Computed values

Crystal	Symmetry	Method	Remark	Bulk modulus B [GPa]
Ge2TcO6	P21/c	r²SCAN	-	243
CoAlNO	Pmc2_1, No. 26	MACE-MPA-0 (machine-learned potential)	not the ground state	122
Zr3CrO	Cmcm	r²SCAN	-	155
CaB2C16	Cmmm	r²SCAN	-	123
HfNiAl	P-62m, No. 189	r²SCAN	-	158
MgAgZn4	F-43m, No. 216	r²SCAN	-	88
VMo2C2	R-3m, No. 166	r²SCAN	-	293
Ba2Au6GeSi	C2/m	r²SCAN	-	70
Sb6STe8	Cm, No. 8	PET-OMAD-S+D3(BJ) (machine-learned potential)	-	47
C49 titanium digermanide	-	r²SCAN	-	116
SrCu2O2	I4_1/amd, No. 141	r²SCAN	-	83
La4CoCu3	Pm	r²SCAN+rVV10	-	52
RhZn7	Fm-3m, No. 225	r²SCAN	-	122
RbMoTeO6	P312, No. 149	GGA-PBEsol	-	48
Sr2CaAu4Ga3	P-4m2, No. 115	r²SCAN	-	61
Mg4Ag3In	P4/mmm, No. 123	GGA-PBEsol	-	64